{"compound": "Al5As2Sb3", "space_group": "R-3m, #166", "method": "r²SCAN-L", "average DOS within approximately ±0.2 eV of the Fermi level [states/eV per atom]": 0.416}
{"compound": "Y2ZnS", "space_group": "Cmcm, #63", "method": "DFT-r2SCAN", "volume [Å^3/atom]": 22.4}
{"compound": "W4MoO12", "space_group": "I4/mmm, #139", "system": "neutral native O interstitial (O_i), 34-atom supercell, referenced to the pure elements", "method": "r²SCAN+D3(BJ)", "remark": "doubtful: it includes the strain energy of another functional's geometry", "defect formation energy [eV]": -1.20}
{"compound": "amorphous Si54P30Ti16 oxide", "method": "r²SCAN+rVV10", "remark": "a learned potential made the glass", "phonon heat capacity C_v(500 K) in the harmonic approximation [J/g·K]": 0.932, "phonon heat capacity C_v(600 K) in the harmonic approximation [J/g·K]": 0.991}
{"compound": "rock-salt CdTe", "space_group": "Fm-3m, #225", "system": "biaxially strained by -0.75% in the (110) plane", "method": "DFT-r2SCAN", "average DOS within approximately ±0.2 eV of the Fermi level [states/eV per atom]": 0.408, "Fermi-surface average of v_F [10⁵ m/s]": 5.094, "ΔE vs. the undeformed cell [meV per atom]": 1.017, "mean in-plane stress (negative in compression) [GPa]": -0.651}
{"compound": "Ni(100)/ZrNCl monolayer junction", "method": "r²SCAN+rVV10", "unrelaxed work of separation W_sep [J/m²]": 0.529, "monolayer–substrate separation [Å]": 2.463, "contact work function [eV]": 5.071, "change in E_vac after adding the 2D layer [eV]": -0.416}
{"compound": "Sr2Eu2SbAsO", "space_group": "I4mm, #107", "method": "r²SCAN+rVV10", "EFG V_zz (Eu) [×10²¹ V/m²]": -25.4, "Eu quadrupolar asymmetry parameter η_Q": 0.16, "magnitude of the Eu quadrupole coupling constant [MHz]": 555, "frequency of the uppermost Eu NQR line [MHz]": 166, "EFG V_zz (Sb) [×10²¹ V/m²]": -3.50, "Sb quadrupolar asymmetry parameter η_Q": 0.00}
{"compound": "Rh2Sn5", "space_group": "C2/c, #15", "method": "DFT-r2SCAN", "total magnetic moment per atom [μ_B/atom]": 0.00}